compound  space group  method  remark  result
PbZrO4  I41md, #109  r²SCAN  signs depend on the cell's orientation  lattice-mediated part of the Pockels coefficient r13 1.91 pm/V; lattice-mediated part of the Pockels coefficient r51 -1.40 pm/V; lattice-mediated part of the Pockels coefficient r33 -0.08 pm/V
lanthanum hafnate (La2Hf2O7)  Cmc21, #36  r²SCAN  signs depend on the cell's orientation  lattice-mediated part of the Pockels coefficient r13 3.13 pm/V; lattice-mediated part of the Pockels coefficient r23 2.61 pm/V; lattice-mediated part of the Pockels coefficient r33 0.71 pm/V; lattice-mediated part of the Pockels coefficient r42 0.39 pm/V; lattice-mediated part of the Pockels coefficient r51 -0.09 pm/V
Zr2Pt2AlBi  I-42d  r²SCAN  signs depend on the cell's orientation  lattice-mediated part of the Pockels coefficient r41 0.35 pm/V; lattice-mediated part of the Pockels coefficient r63 0.42 pm/V
Ca2AgBiS4  Fmm2, #42  r²SCAN  signs depend on the cell's orientation  lattice-mediated part of the Pockels coefficient r51 47.6 pm/V; lattice-mediated part of the Pockels coefficient r33 39.3 pm/V; lattice-mediated part of the Pockels coefficient r13 28.1 pm/V; lattice-mediated part of the Pockels coefficient r23 3.30 pm/V; lattice-mediated part of the Pockels coefficient r42 1.19 pm/V
4H-lead iodide  P63mc, #186  r²SCAN and r²SCAN+rVV10  signs depend on the cell's orientation  lattice-mediated part of the Pockels coefficient r51 0.45 pm/V; lattice-mediated part of the Pockels coefficient r33 0.10 pm/V; lattice-mediated part of the Pockels coefficient r13 0.06 pm/V
LBO (lithium triborate)  -  r²SCAN  signs depend on the cell's orientation  lattice-mediated part of the Pockels coefficient r42 -0.05 pm/V; lattice-mediated part of the Pockels coefficient r51 0.16 pm/V; lattice-mediated part of the Pockels coefficient r23 -0.25 pm/V; lattice-mediated part of the Pockels coefficient r33 0.25 pm/V; lattice-mediated part of the Pockels coefficient r13 0.38 pm/V
SrZnB2O5  C2  r²SCAN  signs depend on the cell's orientation  lattice-mediated part of the Pockels coefficient r41 0.77 pm/V; lattice-mediated part of the Pockels coefficient r52 0.71 pm/V; lattice-mediated part of the Pockels coefficient r12 -0.51 pm/V; lattice-mediated part of the Pockels coefficient r32 -0.55 pm/V; lattice-mediated part of the Pockels coefficient r63 0.37 pm/V; lattice-mediated part of the Pockels coefficient r61 -0.18 pm/V
cesium tellurite (Cs2TeO3)  P321, #150  r²SCAN and r²SCAN+rVV10  signs depend on the cell's orientation  lattice-mediated part of the Pockels coefficient r11 -1.66 pm/V; lattice-mediated part of the Pockels coefficient r41 -1.06 pm/V
BiInS3  Ama2, #40  r²SCAN and r²SCAN+rVV10  signs depend on the cell's orientation  lattice-mediated part of the Pockels coefficient r33 7.61 pm/V; lattice-mediated part of the Pockels coefficient r51 -5.91 pm/V; lattice-mediated part of the Pockels coefficient r13 -4.17 pm/V; lattice-mediated part of the Pockels coefficient r23 -2.42 pm/V; lattice-mediated part of the Pockels coefficient r42 0.03 pm/V
Pb4TiO6  Cc, #9  r²SCAN  signs depend on the cell's orientation  lattice-mediated part of the Pockels coefficient r33 4.52 pm/V; lattice-mediated part of the Pockels coefficient r11 -2.67 pm/V; lattice-mediated part of the Pockels coefficient r23 -2.01 pm/V; lattice-mediated part of the Pockels coefficient r13 1.62 pm/V; lattice-mediated part of the Pockels coefficient r62 1.32 pm/V; lattice-mediated part of the Pockels coefficient r31 -1.70 pm/V
niobium oxytrichloride (NbOCl3)  P-421m, #113  r²SCAN and r²SCAN+rVV10  signs depend on the cell's orientation  lattice-mediated part of the Pockels coefficient r63 -0.56 pm/V; lattice-mediated part of the Pockels coefficient r41 -0.41 pm/V
Zn2GaTaN4  Pmn21, #31  r²SCAN  signs depend on the cell's orientation  lattice-mediated part of the Pockels coefficient r33 0.04 pm/V; lattice-mediated part of the Pockels coefficient r51 -0.48 pm/V; lattice-mediated part of the Pockels coefficient r13 -0.32 pm/V; lattice-mediated part of the Pockels coefficient r23 -0.13 pm/V; lattice-mediated part of the Pockels coefficient r42 -0.17 pm/V
LaGaOS2  Pca21  r²SCAN  signs depend on the cell's orientation  lattice-mediated part of the Pockels coefficient r33 0.14 pm/V; lattice-mediated part of the Pockels coefficient r42 -0.42 pm/V; lattice-mediated part of the Pockels coefficient r23 -0.23 pm/V; lattice-mediated part of the Pockels coefficient r13 -0.22 pm/V; lattice-mediated part of the Pockels coefficient r51 -0.15 pm/V
wurtzite beryllium selenide  P63mc, #186  r²SCAN  signs depend on the cell's orientation  lattice-mediated part of the Pockels coefficient r33 1.14 pm/V; lattice-mediated part of the Pockels coefficient r13 -0.42 pm/V; lattice-mediated part of the Pockels coefficient r51 -0.36 pm/V
GaAlS3  Cc  r²SCAN  signs depend on the cell's orientation  lattice-mediated part of the Pockels coefficient r33 -0.82 pm/V; lattice-mediated part of the Pockels coefficient r13 0.53 pm/V; lattice-mediated part of the Pockels coefficient r42 0.45 pm/V; lattice-mediated part of the Pockels coefficient r23 0.32 pm/V; lattice-mediated part of the Pockels coefficient r51 0.08 pm/V; lattice-mediated part of the Pockels coefficient r11 -0.28 pm/V
half-Heusler YNiSb  -  r²SCAN  signs depend on the cell's orientation  lattice-mediated part of the Pockels coefficient r41 -0.73 pm/V
Ba2NbO(PO4)2F  P21, #4  r²SCAN  signs depend on the cell's orientation  lattice-mediated part of the Pockels coefficient r22 -1.10 pm/V; lattice-mediated part of the Pockels coefficient r12 0.65 pm/V; lattice-mediated part of the Pockels coefficient r43 -0.65 pm/V; lattice-mediated part of the Pockels coefficient r32 -0.17 pm/V; lattice-mediated part of the Pockels coefficient r61 0.03 pm/V; lattice-mediated part of the Pockels coefficient r63 -0.16 pm/V
magnesium tin nitride (MgSnN2)  I-42d, #122  r²SCAN  signs depend on the cell's orientation  lattice-mediated part of the Pockels coefficient r63 1.28 pm/V; lattice-mediated part of the Pockels coefficient r41 1.05 pm/V
gallium(II) sulfide (GaS)  R3m, #160  r²SCAN and r²SCAN+rVV10  signs depend on the cell's orientation  lattice-mediated part of the Pockels coefficient r22 0.05 pm/V; lattice-mediated part of the Pockels coefficient r33 0.06 pm/V; lattice-mediated part of the Pockels coefficient r51 0.04 pm/V; lattice-mediated part of the Pockels coefficient r13 0.03 pm/V
terbium formate (Tb(HCO2)3)  R3m, #160  r²SCAN  signs depend on the cell's orientation  lattice-mediated part of the Pockels coefficient r22 -1.43 pm/V; lattice-mediated part of the Pockels coefficient r51 -1.51 pm/V; lattice-mediated part of the Pockels coefficient r33 0.77 pm/V; lattice-mediated part of the Pockels coefficient r13 -0.76 pm/V
Zn2VN3  Cmc21, #36  r²SCAN  signs depend on the cell's orientation  lattice-mediated part of the Pockels coefficient r33 -3.05 pm/V; lattice-mediated part of the Pockels coefficient r42 1.07 pm/V; lattice-mediated part of the Pockels coefficient r23 0.88 pm/V; lattice-mediated part of the Pockels coefficient r51 0.30 pm/V; lattice-mediated part of the Pockels coefficient r13 -0.64 pm/V
CaZn7O8  P3m1, #156  r²SCAN  signs depend on the cell's orientation  lattice-mediated part of the Pockels coefficient r33 -0.24 pm/V; lattice-mediated part of the Pockels coefficient r51 -0.01 pm/V; lattice-mediated part of the Pockels coefficient r13 0.03 pm/V; lattice-mediated part of the Pockels coefficient r22 0.12 pm/V
Ca2MgSbAs  Cmc21, #36  r²SCAN and r²SCAN+rVV10  signs depend on the cell's orientation  lattice-mediated part of the Pockels coefficient r33 -1.25 pm/V; lattice-mediated part of the Pockels coefficient r42 0.09 pm/V; lattice-mediated part of the Pockels coefficient r51 -0.19 pm/V; lattice-mediated part of the Pockels coefficient r23 -0.09 pm/V; lattice-mediated part of the Pockels coefficient r13 0.22 pm/V
LaPtSbO6  P312, #149  r²SCAN  signs depend on the cell's orientation  lattice-mediated part of the Pockels coefficient r22 -0.20 pm/V; lattice-mediated part of the Pockels coefficient r41 0.37 pm/V